DFT results

Compound; Space group; Functional; Result
ZnBeTe2; Pmn21; r²SCAN and r²SCAN+rVV10; "refractive index na (E ∥ a) 2.681; refractive index nb (E ∥ b) 2.715; refractive index for light polarized along the c axis 2.703"
orthorhombic KCu2NbS4; Ama2; r2SCAN; "refractive index na (E ∥ a) 2.189; refractive index nb (E ∥ b) 2.115; refractive index for light polarized along the c axis 2.400"
rhombohedral SrBiO3; R3; r2SCAN; "refractive index n⊥ for polarisation normal to c 2.226; refractive index for light polarized along the c axis 1.955"
orthorhombic MoO2Cl2·H2O; Pmn21; r2SCAN; "refractive index na (E ∥ a) 1.963; refractive index nb (E ∥ b) 1.991; refractive index for light polarized along the c axis 1.699"